Calculations on tetragonal Sr$_2$RhZnN (P4/mmm) with r2SCAN yield a conventional cell volume of 110.1 Å³ and a number of formula units Z of 1.
Calculations on orthorhombic AgGa$_2$AsSe$_2$ (F222) with WC yield a cell volume (Z = 4) of 586.6 Å³ and a volume per atom of 24.44 Å³.
With r2SCAN+rVV10, we obtain for Cs3Li2SnAs3 (P-62m) a conventional cell volume of 296.2 Å³ and a number of formula units Z of 1.
With r2SCAN+rVV10, we obtain for In5P3S3 (Pmm2) a unit cell volume of 288.5 Å³ and a number of formula units Z of 1.
Calculations on orthominasragrite (VO(SO$_4$)·5H$_2$O) with r2SCAN+U+rVV10 yield a unit-cell volume of 397.3 Å³, a number of atoms in the cell of 44 and a volume per atom of 9.030 Å³.
Calculations on orthorhombic Cs$_2$CuAs (Cmcm) with MS-PBEl yield a volume of the conventional unit cell of 594.5 Å³ and a number of atoms in the cell of 16.
Calculations on InGeBi (Pnma) with r2SCAN+rVV10 yield a cell volume of 317.2 Å³ and a number of formula units Z of 4.
With r2SCAN+rVV10, we obtain for monoclinic CuClF$_4$ (P2/c) a unit cell volume (Z = 2) of 173.0 Å³.